DFT results

DFT-r2SCAN run on MgZnSSe [P3m1] finished: volume of the unit cell = 181.6 Å³, number of atoms in the cell = 8
BEEF-vdW run on ThMg₁₅ [P6̄m2] finished: volume of the unit cell (Z = 1) = 389.4 Å³
DFT-PBE run on Mn₆AuAlC₂ [P4/mmm] finished: volume of the unit cell (10 atoms) = 116.2 Å³
DFT-r2SCAN run on SrZn2O3 [Immm] finished: volume of the unit cell = 147.7 Å³, number of atoms in the cell = 12
PBE+D3(BJ) run on AlB₅P₆ [Amm2] finished: volume of the unit cell (Z = 2) = 390.8 Å³
vdW-DF-C09 run on LiVO₂ [R3̄m] finished: volume of the unit cell (hexagonal axes, Z = 3) = 99.33 Å³
rVV10 run on pyrophanite (MnTiO₃) finished: volume of the unit cell (hexagonal axes, 30 atoms) = 329.4 Å³
SevenNet-0 (machine-learned potential) run on NbPS [Immm] finished: volume of the unit cell (Z = 4) = 202.5 Å³
MACE-MPA-0 (machine-learned potential) run on NaPuCO₅ [P6₃/mmc] finished: volume of the unit cell (16 atoms) = 229.0 Å³, volume per atom = 14.31 Å³
DFT-r2SCAN run on EuCu₄As₂ [R3̄m] finished: volume of the unit cell (hexagonal axes, 21 atoms) = 340.2 Å³, volume per atom = 16.20 Å³
DFT-PBEsol run on La₄Zn₄Si₃Ge [Imm2] finished: volume of the unit cell = 524.8 Å³, number of formula units Z = 2
DFT-HSE06 run on ordered HfSb₀.₅As₀.₅Bi [P4mm] finished: volume of the unit cell (6 atoms) = 148.8 Å³, volume per atom = 24.80 Å³
DFT-r2SCAN run on SrCaPt₂Al [Imm2] finished: volume of the unit cell = 226.0 Å³, number of formula units Z = 2
vdW-DF-C09 run on BaHg₂CTe [P3m1] finished: volume of the unit cell (Z = 1) = 127.8 Å³
DFT-PBEsol run on GeSn₄S₂Te₃ [I4/mmm] finished: volume of the unit cell = 542.1 Å³, number of formula units Z = 2
DFT-r2SCAN run on Y2MnRu3 [P63/mmc] finished: volume of the unit cell (Z = 2) = 214.2 Å³
PET-OMat-S (machine-learned potential) run on CdHg₂Zn₅S₈ [Pm] finished: volume of the unit cell = 359.6 Å³, number of formula units Z = 1
DFT-PBEsol run on IrPTe [P2₁/c] finished: volume of the unit cell = 227.9 Å³, number of atoms in the cell = 12
DFT-PBE run on Cu₃Sb₄O₆F₆ [I23] finished: volume of the unit cell (38 atoms) = 562.8 Å³, volume per atom = 14.81 Å³
DFT-r2SCAN run on HfTiSnC [P6₃mc] finished: volume of the unit cell (Z = 2) = 129.1 Å³, volume per atom = 16.14 Å³
DFT-r2SCAN run on Ti3WCu3 [R3m] finished: volume of the unit cell (hexagonal axes) = 310.0 Å³, number of atoms in the cell = 21
PET-OMat-S (machine-learned potential) run on Au4Cu5Sn3 [P3m1] finished: volume of the unit cell (Z = 1) = 205.8 Å³
DFT-r2SCAN run on LaRh₂Si₂ [P4/nmm] finished: volume of the unit cell = 175.5 Å³, number of formula units Z = 2
r2SCAN+rVV10 run on TaC₂H₆SeCl₅ [Cmc2₁] finished: volume of the unit cell = 1018 Å³, number of atoms in the cell = 60